Calculated properties

r²SCAN+rVV10 run on C6H6N2O8U (Pc) finished: maximum phonon wavenumber = 3524 1/cm, highest longitudinal-optic mode frequency at the Brillouin zone centre = 3524 1/cm, average phonon frequency ⟨ω⟩ = 899 1/cm, equivalent Debye temperature for the first phonon frequency moment = 1725 K, widest phononic band gap = 1162 1/cm, ZPE = 167.2 meV per atom
r²SCAN run on Cs3IO5 (Cmcm) finished: maximum phonon wavenumber = 764 1/cm, highest longitudinal-optic mode frequency at the Brillouin zone centre = 764 1/cm
r²SCAN run on Y2Si4CN6 (P2_1/c) finished: maximum phonon wavenumber = 1035 1/cm, highest longitudinal-optic mode frequency at the Brillouin zone centre = 1035 1/cm, average phonon frequency ⟨ω⟩ = 516 1/cm, equivalent Debye temperature for the first phonon frequency moment = 990 K, widest phononic band gap = 17 1/cm, ZPE = 96.0 meV per atom
r²SCAN run on double perovskite Ba2HoRuO6 finished: maximum phonon wavenumber = 776 1/cm, average phonon frequency ⟨ω⟩ = 290 1/cm, equivalent Debye temperature for the first phonon frequency moment = 557 K, widest phononic band gap = 107 1/cm, ZPE = 54.0 meV per atom, isochoric specific heat capacity (298 K) = 0.323 J/g·K
r²SCAN+U run on Mo2Si4O7(PO4)4 (P-1) finished: maximum phonon wavenumber = 1282 1/cm, highest longitudinal-optic mode frequency at the Brillouin zone centre = 1282 1/cm, average phonon frequency ⟨ω⟩ = 535 1/cm, equivalent Debye temperature for the first phonon frequency moment = 1027 K, widest phononic band gap = 171 1/cm, ZPE = 99.6 meV per atom
r²SCAN+rVV10 run on Zn2AuGaTe4 (zinc gold gallium telluride) (I-42m) finished: maximum phonon wavenumber = 220 1/cm, highest longitudinal-optic mode frequency at the Brillouin zone centre = 220 1/cm, average phonon frequency ⟨ω⟩ = 121 1/cm, equivalent Debye temperature for the first phonon frequency moment = 233 K, widest phononic band gap = 18 1/cm, ZPE = 22.6 meV per atom
r²SCAN run on Ba2CuTaO6 (barium copper tantalum oxide) (Fm-3m) finished: maximum phonon wavenumber = 754 1/cm, average phonon frequency ⟨ω⟩ = 296 1/cm, equivalent Debye temperature for the first phonon frequency moment = 568 K, widest phononic band gap = 72 1/cm, ZPE = 55.0 meV per atom, isochoric specific heat capacity (298 K) = 0.335 J/g·K
r²SCAN run on CdAl4P4Se (R3m) finished: maximum phonon wavenumber = 481 1/cm, highest longitudinal-optic mode frequency at the Brillouin zone centre = 480 1/cm, average phonon frequency ⟨ω⟩ = 268 1/cm, equivalent Debye temperature for the first phonon frequency moment = 514 K, ZPE = 49.8 meV per atom
r²SCAN run on Cs2NaErF6 (Fm-3m) finished: maximum phonon wavenumber = 482 1/cm, average phonon frequency ⟨ω⟩ = 185 1/cm, equivalent Debye temperature for the first phonon frequency moment = 356 K, widest phononic band gap = 107 1/cm, ZPE = 34.5 meV per atom, isochoric specific heat capacity (298 K) = 0.401 J/g·K
r²SCAN run on Cs2CaH4 (cesium calcium hydride) (I4/mmm) finished: maximum phonon wavenumber = 1225 1/cm, highest longitudinal-optic mode frequency at the Brillouin zone centre = 1104 1/cm, average phonon frequency ⟨ω⟩ = 426 1/cm, equivalent Debye temperature for the first phonon frequency moment = 817 K, widest phononic band gap = 180 1/cm, ZPE = 79.2 meV per atom
r²SCAN+rVV10 run on Sc(NH3)Cl3 (P-1) finished: maximum phonon wavenumber = 3506 1/cm, highest longitudinal-optic mode frequency at the Brillouin zone centre = 3506 1/cm, average phonon frequency ⟨ω⟩ = 793 1/cm, equivalent Debye temperature for the first phonon frequency moment = 1520 K, widest phononic band gap = 1710 1/cm, ZPE = 147.4 meV per atom
r²SCAN run on Rb2ThF6 (P-62m) finished: maximum phonon wavenumber = 453 1/cm, average phonon frequency ⟨ω⟩ = 203 1/cm, equivalent Debye temperature for the first phonon frequency moment = 390 K, widest phononic band gap = 14 1/cm, ZPE = 37.8 meV per atom, isochoric specific heat capacity (298 K) = 0.394 J/g·K